Computed values

| Crystal | Space group | Case | Method | Remark | Result |
|---|---|---|---|---|---|
| rhombohedral Y₂C(0001) on top of monoclinic TaTe₂(201̄) | - | - | r²SCAN+rVV10 | - | work of separation 2.54 J/m²; shortest distance across 3.06 Å; contact potential -1.07 eV |
| monoclinic Ba₂InOSb | P2₁/m | at a temperature of 300 K | r²SCAN+rVV10 | - | cubic forces at classical thermal displacements percent of harmonic 22; four phonon percent of heat carrying phonons scattering 7; tunnelling percent of conductivity 3 |
| hexagonal KLuTe₂ | P6₃/mmc | - | r²SCAN shifted to the HSE06 gap + spin-orbit coupling | - | calculated onset above band gap 1.05 eV; onset of direct absorption at 10 per μm 2.92 eV; direct absorption at 589 nm 0.00 per μm; efficiency of an ideal solar cell 0.5 μm thick by direct absorption 4.5 % |
| tetragonal In₂P₄SnZn | I4̄2m | - | HSE06+D3 | - | volume 23.3 Å³ per atom |
| hexagonal Al₃Ir₂NiY₃ | P6̄2m | - | r2SCAN | metallic, and in good metals electrons carry most of the heat | bulk over shear modulus 3.28; longitudinal sound speed 4.63 km/s; transverse sound speed 2.16 km/s; mean sound speed 2.43 km/s; Debye temperature 273 K; minimum lattice thermal conductivity 0.71 W/(m K) |
| tetragonal BaGa₂Pt₂ | P4/nmm | (1 0 0) facet, 6.7 Å thick film | PBEsol | doubtful | density of states within about 0.2 eV of the Fermi level 0.415 states/eV per atom |
| trigonal NiSe₆Ta₂ | P3̄m1 | - | r²SCAN+rVV10 | the magnetic order is undecided | magnetic moment 0.15 μB per atom |
| trigonal IrPd₂Sb₆ | P3̄1m | - | r2SCAN | - | field gradient Vzz (Pd) 1.83 ×10²¹ V/m²; field gradient's asymmetry (Pd) 0.00; quadrupole coupling size (Pd) 29.1 MHz; highest NQR line (Pd) 8.74 MHz; field gradient Vzz (Sb) 15.1 ×10²¹ V/m²; field gradient's asymmetry (Sb) 0.51 |